First-principles data

GeSSe (space group P21/c), Se_{Ge} defect | DD-RSH-CAM (remark: further charges may be stable) | E(+2/0) - E_VBM 1.17 eV | E_CBM - E(+2/0) 2.03 eV